Calculated properties

## Zr7Ta8CrC16 (P-1)
r²SCAN results
shear modulus G: 205 GPa
modulus of elasticity in tension: 492 GPa

## orthorhombic RhPdGe (Pnma)
r²SCAN results
shear modulus G: 47.1 GPa
modulus of elasticity in tension: 130 GPa
lateral contraction ratio ν: 0.38
mass density: 10.7 g/cm³
bulk modulus under hydrostatic loading: 168 GPa
Ranganathan–Ostoja-Starzewski anisotropy index: 1.2

## cubic Mg₄Pd₇Si₆ (Im3̄m)
r²SCAN results
shear modulus G: 72.1 GPa
modulus of elasticity in tension: 182 GPa
lateral contraction ratio ν: 0.26
mass density: 6.44 g/cm³
bulk modulus under hydrostatic loading: 127 GPa
Ranganathan–Ostoja-Starzewski anisotropy index: 0.01

## Na2UTe2O10 (C2/m)
r²SCAN results
shear modulus G: 33.6 GPa
modulus of elasticity in tension: 83.7 GPa
lateral contraction ratio ν: 0.24
mass density: 5.55 g/cm³
bulk modulus under hydrostatic loading: 41.4 GPa
Ranganathan–Ostoja-Starzewski anisotropy index: 3.9

## Nb5Pd (Cmmm)
r²SCAN results
shear modulus G: 61.5 GPa
modulus of elasticity in tension: 166 GPa
lateral contraction ratio ν: 0.35
mass density: 9.07 g/cm³
bulk modulus under hydrostatic loading: 185 GPa
Ranganathan–Ostoja-Starzewski anisotropy index: 0.22

## Y4Rh3Pd (P4/mmm)
r²SCAN results
shear modulus G: 33.3 GPa
modulus of elasticity in tension: 90.8 GPa
lateral contraction ratio ν: 0.36
mass density: 7.89 g/cm³
bulk modulus under hydrostatic loading: 111 GPa
Ranganathan–Ostoja-Starzewski anisotropy index: 0.04

## tetragonal Tl₅Te₃ (I4/mcm)
r2SCAN+rVV10 results
shear modulus G: 13 GPa
modulus of elasticity in tension: 35 GPa

## trigonal CaAu₂AsTe (P3m1)
r²SCAN results
shear modulus G: 14 GPa
modulus of elasticity in tension: 38 GPa

## Sr5N2S2 (C2/m)
r2SCAN+rVV10 results
shear modulus G: 26.8 GPa
modulus of elasticity in tension: 69.1 GPa
lateral contraction ratio ν: 0.29
mass density: 3.94 g/cm³
bulk modulus under hydrostatic loading: 52.5 GPa
Ranganathan–Ostoja-Starzewski anisotropy index: 1.2

## trigonal Li₁₅Mg₉Pd₁₁AgSn₁₂ (P3m1)
r2SCAN+rVV10 results
shear modulus G: 40 GPa
modulus of elasticity in tension: 102 GPa

## tetragonal BeZnSi₂P₄ (I4̄)
r²SCAN results
shear modulus G: 67.3 GPa
modulus of elasticity in tension: 164 GPa
lateral contraction ratio ν: 0.22
mass density: 2.97 g/cm³
bulk modulus under hydrostatic loading: 96.6 GPa
Ranganathan–Ostoja-Starzewski anisotropy index: 0.36

## tetragonal La₈SnBi₅ (I4̄)
r2SCAN+rVV10 results
shear modulus G: 27.6 GPa
modulus of elasticity in tension: 70.5 GPa
lateral contraction ratio ν: 0.28
mass density: 7.91 g/cm³
bulk modulus under hydrostatic loading: 53.2 GPa
Ranganathan–Ostoja-Starzewski anisotropy index: 0.33

## SrZrZn4 (P6/mmm)
r²SCAN results
shear modulus G: 41.2 GPa
modulus of elasticity in tension: 102 GPa
lateral contraction ratio ν: 0.24
mass density: 5.87 g/cm³
bulk modulus under hydrostatic loading: 63.5 GPa
Ranganathan–Ostoja-Starzewski anisotropy index: 0.87

## monoclinic Cu₂ZnB₂O₆ (P2₁/c)
r²SCAN results
shear modulus G: 39.2 GPa
modulus of elasticity in tension: 101 GPa
lateral contraction ratio ν: 0.29
mass density: 4.61 g/cm³
bulk modulus under hydrostatic loading: 36.4 GPa
Ranganathan–Ostoja-Starzewski anisotropy index: 7.7

## monoclinic CdSbI (P2₁/m)
r2SCAN+rVV10 results
shear modulus G: 9.3 GPa
modulus of elasticity in tension: 22.7 GPa
lateral contraction ratio ν: 0.22
mass density: 5.28 g/cm³
bulk modulus under hydrostatic loading: 10.8 GPa
Ranganathan–Ostoja-Starzewski anisotropy index: 2.7

## monoclinic La₂TeO₅ (P2₁/c)
r²SCAN results
shear modulus G: 43.1 GPa
modulus of elasticity in tension: 113 GPa
lateral contraction ratio ν: 0.31
mass density: 6.29 g/cm³
bulk modulus under hydrostatic loading: 97.0 GPa
Ranganathan–Ostoja-Starzewski anisotropy index: 0.18